La2IrO6(10-2) surface [P2_1/c] was studied in r2SCAN, where its valence band maximum below the vacuum level equals 6.0 eV.

A neutral Ni antisite on the Al site (site 4 of 7) in Rh3CoNi3Al7 [P1] (28-atom supercell) was studied in OFR2, where its electronic density of states near the Fermi level (within about 0.4 eV) equals 0.548 states/eV per atom.

La2B [R-3m] was studied in PBEsol, where its formation energy per atom equals 0.2 eV per atom.

Within r2SCAN, Ag2ZnSiO4 [Pc] (-3% (001) biaxial strain) is found to have a lowest zone-center optical phonon frequency (negative if imaginary) of 35.36 cm-1.

Within the Boltzmann equation for a metal (r2SCAN, scaled by Ziman's formula, with PBEsol's spin-orbit correction), Hf4N3 [R-3m] is found to have a Ziman resistivity ρe-ph at T = 77 K (r²SCAN plus SOC correction, if any) of 4.32 uOhm cm.

Within r2SCAN, Ho4Ir7Ge6 [Im-3m] is found to have a N(EF) of 0.30 per eV per atom.

Within r2SCAN, TaPd6In [P4/mmm] is found to have a bulk modulus B0 of 187 GPa.

Ta2TiCo9 [P-3m1] (+1.5% biaxial strain in the (0001) plane) was studied in PBEsol, where its lowest zone-center optical phonon frequency (negative if imaginary) equals 100.6 cm-1.